{"compound": "V2CAs", "space_group": "P63/mmc", "method": "B3LYP", "unit cell volume [Å³]": 95.60, "number of formula units Z": 2}
{"compound": "Cs₂PtH₄", "space_group": "I4/mmm", "method": "LDA", "unit cell volume [Å³]": 305.1, "number of formula units Z": 2}